First-principles data

crystal; symmetry; method; cell volume [Å³]; number of formula units Z
Mo3Zn2O8; P63mc, #186; DFT-HSE06; 284.7; 2